Computed values

Within DD-RSH-CAM, a Si(Ga) center in ZnGaAsS in R3m is found to have a charge-state transition level (+/0) referenced to the VBM of 2.17 eV and a charge-state transition level (+/0) under the CBM of 0.02 eV. MgZnHfO₄ in Cm was studied in vdW-DF3-opt2, where its electron effective mass m* equals 0.40 m₀.